DFT results

CaSr3S4 (Cmmm); r2SCAN+rVV10 shifted to the HSE06 gap; RI (long-wavelength limit) 2.09; electronic contribution to the dielectric constant 4.38; index of refraction at 589 nm 2.17; zero-frequency electronic birefringence Δn(0) 0.001; birefringence Δn at 589 nm 0.001; Abbe value 19
MoTi3Bi6O18 (P1); r2SCAN shifted to the HSE06 gap; RI (long-wavelength limit) 2.42; electronic contribution to the dielectric constant 5.85; index of refraction at 589 nm 2.52; zero-frequency electronic birefringence Δn(0) 0.073; birefringence Δn at 589 nm 0.090; Abbe value 18
Hg2P3Cl (C2/c); r2SCAN shifted to the HSE06 gap; RI (long-wavelength limit) 3.09; electronic contribution to the dielectric constant 9.52; index of refraction at 589 nm 3.69; zero-frequency electronic birefringence Δn(0) 0.167; birefringence Δn at 589 nm 0.303; direct absorption onset at α = 1 μm⁻¹ 2.27 eV
SnMgBaS4 (Fdd2); r2SCAN+rVV10 shifted to the HSE06 gap; RI (long-wavelength limit) 2.16; electronic contribution to the dielectric constant 4.66; index of refraction at 589 nm 2.25; zero-frequency electronic birefringence Δn(0) 0.087; birefringence Δn at 589 nm 0.105; Abbe value 17